Be₄Te₃Se(1 0 0) [P4̄m2], outermost layer Be₂TeSe, subsurface Be₂Te₂, from the bulk band edges by HSE06 => E_vac − E_CBM 3.04 eV
CaRb₂Br₄(0 1 0) [C2/m], 10.8 Å thick layer by LDA => E_vac − E_CBM 2.73 eV
CaK₃HP₂O₈(1 0 0) [C2/m], outermost layer O, subsurface K, from the bulk band edges by r2SCAN => E_vac − E_CBM 1.27 eV
Hf2SSe3, sheet by LDA => E_vac − E_CBM 5.29 eV
Ca2MnWO6 [P21/c], (010) surface, ending in O over O, from the bulk band edges by HSE06 => E_vac − E_CBM 3.03 eV
Ga2SiS [I-42d], (110) surface, 5.9 Å film by r2SCAN => E_vac − E_CBM 4.81 eV
Ga₄InP₂As₃(1 0 0) [I4̄m2], 6.0 Å thick layer by r2SCAN => E_vac − E_CBM 4.78 eV
IrZnLa₂O₆(1 1 3̄) [P2₁/c], outermost layer O, subsurface 3 O, from the bulk band edges by r2SCAN => E_vac − E_CBM 4.58 eV